First-principles data

Q: What does GGA-PBEsol give for BaLaAl4 (space group P6/mmm, #191)?
A: The volume of the conventional unit cell is 156.7 Å³, the number of formula units Z is 1 and the volume per atom is 26.11 Å³.

Task: estimate the PBE+D3(BJ) result for Ta3VSe8 (space group P3m1, #156).
Answer: volume of the conventional unit cell 245.7 Å³ and number of formula units Z 1

Task: estimate the r²SCAN result for SrB2S4 (space group R-3, #148).
Answer: volume of the conventional unit cell (hexagonal axes) 1424 Å³, number of atoms in the cell 63 and volume per atom 22.61 Å³

Q: What does r²SCAN give for LuCuIn (space group P-62m, #189)?
A: The volume of the conventional unit cell is 178.3 Å³, the number of atoms in the cell is 9 and the volume per atom is 19.81 Å³.

Q: What does DFT-LDA give for Nb3S2 (space group I4/mmm)?
A: The volume of the conventional unit cell (10 atoms) is 162.4 Å³.

Task: estimate the HSE result for SrPrScO4 (space group P212121, #19).
Answer: volume of the conventional unit cell (28 atoms) 413.0 Å³ and volume per atom 14.75 Å³

Task: estimate the r2SCAN+rVV10 result for LiAuF4 (space group Cmc21, #36).
Answer: volume of the conventional unit cell (24 atoms) 305.8 Å³

Task: estimate the mBEEF result for Li4GeO4 (space group Cmcm, #63).
Answer: volume of the conventional unit cell (36 atoms) 339.2 Å³

Task: estimate the r²SCAN result for L10 PdHg.
Answer: volume of the conventional unit cell (2 atoms) 35.31 Å³

Q: What does GGA-PBEsol give for Sb4Te3 (space group R-3m, #166)?
A: The volume of the conventional unit cell (hexagonal axes, 21 atoms) is 650.6 Å³ and the volume per atom is 30.98 Å³.

Q: What does PET-OMat-S (machine-learned potential) give for GaAlN2 (space group Pmn21)?
A: The volume of the conventional unit cell is 89.43 Å³, the number of atoms in the cell is 8 and the volume per atom is 11.18 Å³.

Task: estimate the optB86b-vdW result for TiMoN (space group P4/nmm, #129).
Answer: volume of the conventional unit cell 70.62 Å³, number of atoms in the cell 6 and volume per atom 11.77 Å³

Task: estimate the r²SCAN result for PbPa2O6 (space group Immm, #71).
Answer: volume of the conventional unit cell 249.1 Å³ and number of atoms in the cell 18

Q: What does r²SCAN give for La3CoGaS7 (space group P63)?
A: The volume of the conventional unit cell (24 atoms) is 547.0 Å³ and the volume per atom is 22.79 Å³.

Task: estimate the r²SCAN result for Zr2C (space group P-3m1, #164).
Answer: volume of the conventional unit cell (3 atoms) 52.38 Å³

Task: estimate the rSCAN result for IrSe2 (space group P42/mnm, #136).
Answer: volume of the conventional unit cell (6 atoms) 125.0 Å³

Task: estimate the GGA-PBEsol result for CaLaAuCu (space group F-43m, #216).
Answer: volume of the conventional unit cell (16 atoms) 375.6 Å³

Q: What does GGA-PBEsol give for InGa4Sb2As3 (space group Imm2, #44)?
A: The volume of the conventional unit cell is 521.5 Å³ and the number of formula units Z is 2.

Task: estimate the DFT-LDA result for InAlSb2 (space group P3m1, #156).
Answer: volume of the conventional unit cell 123.3 Å³ and number of formula units Z 1

Task: estimate the MACE-MPA-0 (machine-learned potential) result for Y2Zr2S7 (space group C2/m, #12).
Answer: volume of the conventional unit cell (22 atoms) 636.2 Å³

Q: What does r²SCAN give for VCo5 (space group Cmmm)?
A: The volume of the conventional unit cell is 132.5 Å³, the number of formula units Z is 2 and the volume per atom is 11.04 Å³.

Task: estimate the GGA-PBE result for Cu2InAlO4 (space group P2/m).
Answer: volume of the conventional unit cell 97.59 Å³ and number of formula units Z 1

Task: estimate the r2SCAN+rVV10 result for KNaSe5 (space group Cm, #8).
Answer: volume of the conventional unit cell (14 atoms) 373.2 Å³

Q: What does GGA-PBE give for C (space group Fd-3m, #227)?
A: The volume of the conventional unit cell (8 atoms) is 45.58 Å³ and the volume per atom is 5.697 Å³.